First-principles data

With r²SCAN, we obtain for PbCr4S8 (F-43m) a calculated density of 4.17 g/cm³, an energy above the lowest-energy combination of other phases of 73 meV atom⁻¹, an E_coh of 3.93 eV/atom and an electronic density of states at the Fermi level N(E_F) of 0.33 per eV per atom.